Simulation summary

non-crystalline Ge–Si–S (10 at.% Ge, 5 at.% Si and 85 at.% S) by r2SCAN+rVV10 (remark: a learned potential made the glass) => vibrational contribution to the entropy at room temperature 3.73 k_B per atom, zero-point energy (ZPE) 45.2 meV/atom
non-crystalline Si-Al-Hf-O-N (cation ratio Si:Al:Hf = 40:31:29, N/(N+O) = 0.26) by r2SCAN+rVV10 (remark: a learned potential made the glass) => vibrational contribution to the entropy at room temperature 1.83 k_B per atom, zero-point energy (ZPE) 90.8 meV/atom
a-FeCoP (atomic ratio Fe:Co:P = 60:20:20) by DFT-r2SCAN (remark: a learned potential made the glass; some cells are partly ordered) => vibrational contribution to the entropy at room temperature 3.36 k_B per atom, zero-point energy (ZPE) 40.2 meV/atom
non-crystalline Ga–Sb–Te (23 at.% Ga, 30 at.% Sb and 47 at.% Te) by r2SCAN+rVV10 (remark: a learned potential made the glass) => vibrational contribution to the entropy at room temperature 5.56 k_B per atom, zero-point energy (ZPE) 20.2 meV/atom
non-crystalline Ge–Te–Se (45 at.% Ge, 16 at.% Te and 39 at.% Se) by r2SCAN+rVV10 (remark: a learned potential made the glass) => vibrational contribution to the entropy at room temperature 5.03 k_B per atom, zero-point energy (ZPE) 25.0 meV/atom
non-crystalline SnAlOx (Sn:Al = 72:28) by r2SCAN+rVV10 (remark: a learned potential made the glass) => vibrational contribution to the entropy at room temperature 2.14 k_B per atom, zero-point energy (ZPE) 74.5 meV/atom
amorphous As2Te3 by r2SCAN+rVV10 (remark: a learned potential made the glass) => vibrational contribution to the entropy at room temperature 5.65 k_B per atom, zero-point energy (ZPE) 20.6 meV/atom
amorphous Ti67Ge33 oxide by r2SCAN+rVV10 (remark: a learned potential made the glass) => vibrational contribution to the entropy at room temperature 2.13 k_B per atom, zero-point energy (ZPE) 76.7 meV/atom
non-crystalline Ge–Te–Se (30 at.% Ge, 36 at.% Te and 34 at.% Se) by r2SCAN+rVV10 (remark: a learned potential made the glass) => vibrational contribution to the entropy at room temperature 5.24 k_B per atom, zero-point energy (ZPE) 24.2 meV/atom
non-crystalline Si-Ba-O-N (cation ratio Si:Ba = 65:35, N/(N+O) = 0.55) by r2SCAN+rVV10 (remark: a learned potential made the glass) => vibrational contribution to the entropy at room temperature 2.16 k_B per atom, zero-point energy (ZPE) 88.3 meV/atom
a-Co–Ta–Fe–B (59 at.% Co, 20 at.% Ta, 15 at.% Fe and 6 at.% B) by DFT-r2SCAN (remark: a learned potential made the glass) => vibrational contribution to the entropy at room temperature 3.68 k_B per atom, zero-point energy (ZPE) 37.5 meV/atom
a-PdCuNiP (atomic ratio Pd:Cu:Ni:P = 40:30:10:20) by DFT-r2SCAN (remark: a learned potential made the glass) => vibrational contribution to the entropy at room temperature 4.22 k_B per atom, zero-point energy (ZPE) 31.6 meV/atom